With DFT (LDA), we obtain for tetragonal RuNiCuAl3 [P4mm] a conventional cell volume of 74.18 Å³ and a number of formula units Z of 1.
Calculations on triclinic Mg4In5Ga [P-1] with r2SCAN+rVV10 yield a unit-cell volume of 222.4 Å³ and a number of formula units Z of 1.
With DFT-PBE, we obtain for tetragonal Sr2RhO2S2 [I4/mmm] a volume of the conventional unit cell (Z = 2) of 252.8 Å³.
Calculations on TaTiCo6 [P-6m2] with DFT-PBEsol yield a unit cell volume of 90.22 Å³ and a number of formula units Z of 1.
Calculations on AgInS2 [P3m1] with DFT (r2SCAN) yield a volume of the unit cell (4 atoms) of 86.68 Å³.
With DFT (r2SCAN), we obtain for ZrP [Fm-3m] a unit-cell volume of 148.2 Å³ and a number of formula units Z of 4.
With r2SCAN+rVV10, we obtain for rhombohedral Re3S2Br5 [R3] a unit-cell volume (hexagonal axes, 60 atoms) of 1760 Å³.
Calculations on triclinic LuYWO6 [P-1] with DFT (r2SCAN) yield a unit-cell volume of 217.8 Å³, a number of formula units Z of 2 and a volume per atom of 12.10 Å³.
With DFT (r2SCAN), we obtain for orthorhombic La7AsN5 [Cmcm] a cell volume V of 1089 Å³, a number of atoms in the cell of 52 and a volume per atom of 20.95 Å³.
With DFT-PBE, we obtain for HfZrCN [P4/mmm] a unit-cell volume of 48.91 Å³ and a number of atoms in the cell of 4.
With DFT (LDA), we obtain for monoclinic Mg2CdI6 [C2/m] a unit cell volume of 589.7 Å³, a number of formula units Z of 2 and a volume per atom of 32.76 Å³.
Calculations on orthorhombic KRb3Br3ClF4 [Amm2] with SevenNet-l3i5 (machine-learned potential) yield a unit cell volume (24 atoms) of 664.7 Å³ and a volume per atom of 27.70 Å³.